Formula & Symmetry & Functional & Result \\
\hline
V2Ti2HfN5 & I4/mmm, No. 139 & PBEsol & conventional cell volume (Z = 2) 190.0 Å³ \\
CsBrF4 & P4/mmm, No. 123 & HSE06 & volume of the unit cell (Z = 1) 149.2 Å³ \\
CoFe3B4 & Pmm2, No. 25 & r2SCAN & cell volume (8 atoms) 63.44 Å³ \\
Ta7Ba2O8NS & P4/nmm, No. 129 & r2SCAN & unit cell volume (Z = 2) 551.8 Å³ \\